Q: What does r2SCAN with HSE06 band edges give for carbon replacing nitrogen in zinc-blende AlN?
A: The FWHM at room temperature of the luminescence from electron capture by a centre of charge 0 is 0.56 eV.